monoclinic NaCo(SO4)F·2H2O in #11 was studied in r2SCAN+U, where its mean force-constant self-term for Na equals 45 N/m, its mean force-constant self-term for Co equals 209 N/m, its mean force-constant self-term for H equals 269 N/m, its mean force-constant self-term for S equals 1217 N/m, its mean force-constant self-term for O equals 430 N/m and its mean force-constant self-term for F equals 112 N/m.
Within HSE06, cubic ScCu$_4$Al in F-43m is found to have an electronic density of states near the Fermi level (within about 0.2 eV) of 0.127 states/eV per atom.